{"formula": "Pb2As3O6Br", "sg": "P21/m", "case": "at 300 K", "xc": "r2SCAN meta-GGA", "phonon frequency below which 50% of the heat is carried for a grain size of 100 nm [1/cm]": 69, "phonon frequency below which 90% of the heat is carried for a grain size of 100 nm [1/cm]": 486}